Calculated properties

* monoclinic Sc₃S₄ in C2/m: DFT-r2SCAN Sc 3d electron count per atom (filled states) 1.7, S 3p electron count per atom (filled states) 4.8, centre of gravity of the occupied S 3p states with respect to the Fermi energy -4.40 eV
* monoclinic TiRbCsTe₃ in C2/m: r²SCAN+rVV10 Cs 5p electron count per atom (filled states) 6.0, occupied Cs 5p band center relative to the valence band maximum -8.14 eV, Rb 4p electron count per atom (filled states) 6.0, occupied Rb 4p band center relative to the valence band maximum -10.79 eV, Ti 3d electron count per atom (filled states) 2.7, occupied Ti 3d band center relative to the valence band maximum -1.46 eV